Calculated properties

Formula; Space group; Method; Result
PdRb2C2; P-3m1, trigonal; PET-MAD-S 1.6+D3(BJ) (machine-learned potential); "unit cell volume 127.9 Å³; number of atoms in the cell 5; volume per atom 25.59 Å³"
InSr; Pm-3m, cubic; r²SCAN; "unit cell volume 66.84 Å³; number of formula units Z 1; volume per atom 33.42 Å³"
Hg3S2Se; R3m, rhombohedral; HSE06; unit cell volume (hexagonal axes, 36 atoms) 975.5 Å³
Ti5GeSb2; I4/mcm, tetragonal; r²SCAN; unit cell volume (Z = 4) 561.3 Å³
Dy2H4S; R-3m; r²SCAN+rVV10; "unit cell volume (hexagonal axes) 244.7 Å³; number of formula units Z 3"
K2TcI2Br4; C2/m; r²SCAN+rVV10; "unit cell volume 598.0 Å³; number of formula units Z 2"
Zr2TiHfN; Pmmm, orthorhombic; HSE12; unit cell volume (Z = 1) 87.00 Å³
C4H10; P21/c; PET-OMAD-S+D3(BJ) (machine-learned potential); "unit cell volume (28 atoms) 204.8 Å³; volume per atom 7.313 Å³"
LuCsF4; Cmcm, orthorhombic; r²SCAN+rVV10; unit cell volume (24 atoms) 498.7 Å³
NiCo3Se4S4; C2/m, monoclinic; r²SCAN+rVV10; "unit cell volume 394.5 Å³; number of atoms in the cell 24"
FeYbF6; R-3, rhombohedral; r²SCAN+U; unit cell volume (hexagonal axes, 24 atoms) 368.6 Å³
Mn2CoPd; P4/mmm; PET-OMat-S (machine-learned potential); "unit cell volume 54.20 Å³; number of formula units Z 1"
YPb3; Pm-3m; r²SCAN; unit cell volume (Z = 1) 114.8 Å³
ReVO6; C2, monoclinic; r²SCAN+rVV10; "unit cell volume 526.7 Å³; number of formula units Z 4"
Nb4NiS8; P63/mmc, hexagonal; r²SCAN; unit cell volume (Z = 2) 464.9 Å³
CoLiO2; I-42d, tetragonal; r²SCAN; "unit cell volume 170.4 Å³; number of formula units Z 4"
Ca2As; I4/mmm, tetragonal; PET-OMAD-S (machine-learned potential); unit cell volume (Z = 4) 316.5 Å³
PtSnHfSe6; R3, rhombohedral; PET-OMat-S+D3(BJ) (machine-learned potential); "unit cell volume (hexagonal axes) 639.2 Å³; number of atoms in the cell 27; volume per atom 23.67 Å³"
TiPb3O5; P21, monoclinic; r²SCAN; "unit cell volume (18 atoms) 325.1 Å³; volume per atom 18.06 Å³"
AgMgPS2O2; C2; HSE06; "unit cell volume 267.6 Å³; number of atoms in the cell 14"
Fe; Fm-3m, cubic; CHGNet 0.3.0 (machine-learned potential); "unit cell volume 42.72 Å³; number of atoms in the cell 4"
WMoGeSi3; Amm2; PET-OMat-S (machine-learned potential); unit cell volume (12 atoms) 168.5 Å³
hcp Lu; -; PET-OMat-S (machine-learned potential); unit cell volume (2 atoms) 59.00 Å³
PdTiSi2; Pmn21, orthorhombic; PET-OMat-S (machine-learned potential); "unit cell volume 116.3 Å³; number of atoms in the cell 8; volume per atom 14.54 Å³"